Simulation summary

Formula, Symmetry, Case, Functional, Surface formation energy [J/m^2]
SmIr3B2, P6/mmm, "(10-11) surface, ending in half a plane of Ir over B", r2SCAN, 1.83
CoNiAl2, P4/mmm, "(001) slab, terminated by a half-occupied layer of Ni over Al", r2SCAN, 2.61
Ta5Ru, P4/mmm, "(110) slab, 9.1 Å film", r2SCAN, 2.77
Nb4V2Si5, Ibam, "(011) slab, terminated by NbVSi over Nb", r2SCAN, 2.41